{"compound": "Li4AmAs2", "space_group": "R-3m", "method": "r²SCAN", "magnetisation [T]": 0.64, "spin polarisation at Fermi level [%]": 100}
{"compound": "CaPu2F7", "space_group": "R-3m", "method": "r2SCAN+U", "magnetisation [T]": 0.79, "spin polarisation at Fermi level [%]": 100}